Within r2SCAN+rVV10, Rb2PbCrBr6 (rubidium lead chromium bromide) in P-1 is found to have a unit cell volume of 644.6 Å³ and a number of formula units Z of 2.

Within r2SCAN+SOC, AgSc2AsSe2 in I-4m2 is found to have a unit cell volume (Z = 2) of 333.1 Å³.

Within DFT (r2SCAN), Dy2O2(CN2) in P-3m1 is found to have a unit cell volume (Z = 1) of 96.95 Å³.

Within DFT (r2SCAN), orthorhombic palladium disulfide is found to have a unit cell volume of 240.7 Å³ and a number of formula units Z of 4.

Ti2TaTe6 (titanium tantalum telluride) in C2/m was studied in r2SCAN+rVV10, where its unit cell volume equals 493.7 Å³, its number of atoms in the cell equals 18 and its volume per atom equals 27.43 Å³.

KLiThSe3 (potassium lithium thorium selenide) in Cmcm was studied in r2SCAN+rVV10, where its unit cell volume (Z = 4) equals 673.7 Å³.

Ta3Ru intermetallic in Immm was studied in HSEsol+SOC, where its unit cell volume equals 131.1 Å³, its number of atoms in the cell equals 8 and its volume per atom equals 16.39 Å³.

Within BEEF-vdW, SnReS3Se in C2/m is found to have a unit cell volume of 559.2 Å³, a number of atoms in the cell of 24 and a volume per atom of 23.30 Å³.

Within DFT (PBEsol), ScC2 (scandium carbide) in C2/m is found to have a unit cell volume of 130.2 Å³ and a number of formula units Z of 4.

Sc2InYN4 (scandium indium yttrium nitride) in P2/m was studied in PET-MAD-S 1.6 (machine-learned potential), where its unit cell volume equals 100.1 Å³ and its number of atoms in the cell equals 8.

Within SevenNet-0 (machine-learned potential), indium orthotantalate (InTaO4) in F-43m is found to have a unit cell volume of 729.3 Å³ and a number of formula units Z of 4.

Within DFT (r2SCAN), TiBeAs (titanium beryllium arsenide) in P4/nmm is found to have a unit cell volume of 81.42 Å³ and a number of atoms in the cell of 6.

Within AM05, In2SbAs in P3m1 is found to have a unit cell volume of 126.6 Å³ and a number of formula units Z of 1.

Within HISS, InGeTe2 in R-3m is found to have a unit cell volume (hexagonal axes) of 334.4 Å³ and a number of formula units Z of 3.

Within DFT (r2SCAN), NbCo intermetallic in P2/m is found to have a unit cell volume (Z = 3) of 83.26 Å³ and a volume per atom of 13.88 Å³.

Sc2ZrTc in Cmcm was studied in DFT (r2SCAN), where its unit cell volume equals 337.9 Å³ and its number of atoms in the cell equals 16.